Calculated properties

With r2SCAN+rVV10, harmonic, at constant volume, we obtain for monoclinic Tb5GeTe4 (C2/m) (element: Te) a harmonic heat capacity CV at 298 K (r2SCAN) of 243 J/(mol K). Calculations on tetragonal Bi2La4Te (I-42d) with r2SCAN+rVV10 yield an energy above hull (E_hull) of 47 meV/atom, a cohesive energy Ec of 4.77 eV/atom, a Fermi-level density of states of 0.99 per eV per atom, an unenhanced Sommerfeld coefficient γ of 16.38 mJ/(mol K²), a ρ of 7.88 g/cm³ and a heat of formation with spin-orbit effects included of -1.250 eV/atom. With r²SCAN, we obtain for orthorhombic Cu2BiS3 (Fdd2) an energy above hull (E_hull) of 62 meV/atom, a cohesive energy Ec of 3.43 eV/atom, a Fermi-level density of states of 0.66 per eV per atom, an unenhanced Sommerfeld coefficient γ of 9.30 mJ/(mol K²), a ρ of 5.74 g/cm³ and a heat of formation with spin-orbit effects included of -0.235 eV/atom. Calculations on hexagonal SnMn2 (P6_3/mmc) with r²SCAN yield an energy above hull (E_hull) of 45 meV/atom, a cohesive energy Ec of 3.25 eV/atom, a Fermi-level density of states of 0.51 per eV per atom, an unenhanced Sommerfeld coefficient γ of 3.57 mJ/(mol K²), a ρ of 7.13 g/cm³ and a heat of formation with spin-orbit effects included of -0.013 eV/atom. With r²SCAN, we obtain for rhombohedral Al3Gd (R-3m) an energy above hull (E_hull) of 11 meV/atom, a cohesive energy Ec of 4.14 eV/atom, a Fermi-level density of states of 0.33 per eV per atom, an unenhanced Sommerfeld coefficient γ of 3.08 mJ/(mol K²) and a ρ of 5.04 g/cm³. Experiment gives Al3Gd (hexagonal, P63/mmc) a density of 4.96 g/cm³. With r²SCAN, we obtain for orthorhombic PdNiB (Fdd2) an energy above hull (E_hull) of 67 meV/atom, a cohesive energy Ec of 5.20 eV/atom, a Fermi-level density of states of 0.39 per eV per atom, an unenhanced Sommerfeld coefficient γ of 2.76 mJ/(mol K²) and a ρ of 9.02 g/cm³. With r2SCAN, harmonic, we obtain for CuPdVO6 (P-421m) a band-edge frequency ratio f_upper/f_lower of the first phononic bandgap calculated with r2SCAN (1 if no gap exists) of 1.01, a zero-point energy (ZPE) calculated with r2SCAN of 71.4 meV/atom and a DFT (r2SCAN) vibrational entropy at T = 298 K of 151.2 J/(mol K). Calculations on Ti3Sn7O20 (Cmmm) with r²SCAN yield a vibrational entropy S_vib at T = 50 K of 21 J/(mol K), a vibrational entropy S_vib at T = 100 K of 105 J/(mol K), a vibrational entropy S_vib at T = 200 K of 318 J/(mol K), a vibrational entropy S_vib at T = 298 K of 516 J/(mol K), a vibrational entropy S_vib at T = 600 K of 957 J/(mol K) and a vibrational entropy S_vib at T = 1000 K of 1320 J/(mol K). With r2SCAN+rVV10, we obtain for Rb2TlBi (P21/m) a vibrational entropy S_vib at T = 50 K of 68.8 J/(mol K), a vibrational entropy S_vib at T = 100 K of 128.8 J/(mol K), a vibrational entropy S_vib at T = 200 K of 195.2 J/(mol K), a vibrational entropy S_vib at T = 298 K of 234.8 J/(mol K), a vibrational entropy S_vib at T = 600 K of 304.4 J/(mol K) and a vibrational entropy S_vib at T = 1000 K of 355.2 J/(mol K). Calculations on orthorhombic Zn7Cu2Pt2 (Imm2) with r²SCAN yield an energy above hull (E_hull) of 46 meV/atom, a cohesive energy Ec of 2.98 eV/atom, a Fermi-level density of states of 0.27 per eV per atom, an unenhanced Sommerfeld coefficient γ of 6.9 mJ/(mol K²), a ρ of 10.46 g/cm³ and a heat of formation with spin-orbit effects included of -0.286 eV/atom. With r2SCAN+rVV10, we obtain for a-Pb0.36La0.14Te0.5O1.57 (remark: a learned potential made the glass) a phonon entropy at room temperature of 3.49 k_B per atom and a vibrational zero-point energy of 52.9 meV/atom. With r²SCAN, we obtain for cubic HfGe (Fm-3m) a vibrational entropy S_vib at T = 50 K of 7.6 J/(mol K), a vibrational entropy S_vib at T = 100 K of 24.2 J/(mol K), a vibrational entropy S_vib at T = 200 K of 51.4 J/(mol K), a vibrational entropy S_vib at T = 298 K of 69.8 J/(mol K), a vibrational entropy S_vib at T = 600 K of 103.6 J/(mol K) and a vibrational entropy S_vib at T = 1000 K of 128.8 J/(mol K). Calculations on Ga4Bi3Sb (P-43m) with r²SCAN yield an average linear thermal expansion coefficient at room temperature of 7.046 10⁻⁶/K, a Grüneisen coefficient at a temperature of 300 K of 0.744, a heat capacity at room temperature under constant pressure of 193.52 J/(mol K) and an entropy at 298.15 K of 344.00 J/(mol K). With r²SCAN, we obtain for Cs3Ag2ScF9 (P-3m1) an energy above hull (E_hull) of 16 meV/atom, a cohesive energy Ec of 4.14 eV/atom, a Fermi-level density of states of 0.21 per eV per atom, an unenhanced Sommerfeld coefficient γ of 7.2 mJ/(mol K²) and a ρ of 5.18 g/cm³. With r²SCAN, we obtain for hexagonal Al3Ni2Ca (P6/mmm) an energy above hull (E_hull) of 23 meV/atom, a cohesive energy Ec of 4.23 eV/atom, a Fermi-level density of states of 0.42 per eV per atom, an unenhanced Sommerfeld coefficient γ of 6.00 mJ/(mol K²) and a ρ of 4.14 g/cm³. Calculations on Ag2SiP2 (I-42d) with r²SCAN yield a constant-volume heat capacity (Cv, 50 K) of 41.0 J/(mol K), a constant-volume heat capacity (Cv, 100 K) of 68.0 J/(mol K), a constant-volume heat capacity (Cv, 200 K) of 97.5 J/(mol K), a constant-volume heat capacity (Cv, 298 K) of 110.0 J/(mol K), a constant-volume heat capacity (Cv, 600 K) of 120.5 J/(mol K) and a constant-volume heat capacity (Cv, 1000 K) of 123.0 J/(mol K). With r2SCAN+rVV10, we obtain for monoclinic C5H6LiN3O3 (P2_1/c) a constant-volume heat capacity (Cv, 50 K) of 34 J/(mol K), a constant-volume heat capacity (Cv, 100 K) of 76 J/(mol K), a constant-volume heat capacity (Cv, 200 K) of 140 J/(mol K), a constant-volume heat capacity (Cv, 298 K) of 193 J/(mol K), a constant-volume heat capacity (Cv, 600 K) of 299 J/(mol K) and a constant-volume heat capacity (Cv, 1000 K) of 362 J/(mol K). With r²SCAN, we obtain for Mg2Ni3Si2 (Pmma) an energy above hull (E_hull) of 60 meV/atom, a cohesive energy Ec of 4.23 eV/atom, a Fermi-level density of states of 0.37 per eV per atom, an unenhanced Sommerfeld coefficient γ of 6.16 mJ/(mol K²) and a ρ of 4.72 g/cm³. With r²SCAN, we obtain for monoclinic Al3Fe7 (C2/m) an energy above hull (E_hull) of 36 meV/atom, a cohesive energy Ec of 4.52 eV/atom, a Fermi-level density of states of 0.41 per eV per atom, an unenhanced Sommerfeld coefficient γ of 9.6 mJ/(mol K²) and a ρ of 6.36 g/cm³. With r²SCAN, we obtain for Ti2RuPd (P4/mmm) an energy above hull (E_hull) of 92 meV/atom, a cohesive energy Ec of 5.55 eV/atom, a Fermi-level density of states of 0.94 per eV per atom, an unenhanced Sommerfeld coefficient γ of 8.84 mJ/(mol K²) and a ρ of 8.40 g/cm³. Calculations on hexagonal CoMn3Ta2 (P6_3/mmc) (double counting: fixed, bands: pbesol, kelvin: 600) with PBEsol+DMFT at 600 K with a fixed double counting yield a smaller of the magnetic-ion shares of the valence and conduction band edge states in DMFT, taken as 0 when no gap exists or a wide band sets it of 0.00 % and an electronic heat capacity coefficient by DMFT of 42 mJ/(mol K²). With r2SCAN+rVV10, we obtain for Bi2Te2S (P21/m) a vibrational entropy S_vib at T = 50 K of 58.0 J/(mol K), a vibrational entropy S_vib at T = 100 K of 119.0 J/(mol K), a vibrational entropy S_vib at T = 200 K of 196.0 J/(mol K), a vibrational entropy S_vib at T = 298 K of 243.5 J/(mol K), a vibrational entropy S_vib at T = 600 K of 329.5 J/(mol K) and a vibrational entropy S_vib at T = 1000 K of 393.0 J/(mol K). With r²SCAN, we obtain for YAlTeO6 (P-31c) a vibrational entropy S_vib at T = 50 K of 6.3 J/(mol K), a vibrational entropy S_vib at T = 100 K of 28.8 J/(mol K), a vibrational entropy S_vib at T = 200 K of 85.5 J/(mol K), a vibrational entropy S_vib at T = 298 K of 140.4 J/(mol K), a vibrational entropy S_vib at T = 600 K of 269.1 J/(mol K) and a vibrational entropy S_vib at T = 1000 K of 377.1 J/(mol K). Calculations on tetragonal Mn2ThGe2 (I4/mmm) with r²SCAN yield a vibrational entropy S_vib at T = 50 K of 16.5 J/(mol K), a vibrational entropy S_vib at T = 100 K of 57.5 J/(mol K), a vibrational entropy S_vib at T = 200 K of 125.0 J/(mol K), a vibrational entropy S_vib at T = 298 K of 170.5 J/(mol K), a vibrational entropy S_vib at T = 600 K of 255.0 J/(mol K) and a vibrational entropy S_vib at T = 1000 K of 318.5 J/(mol K).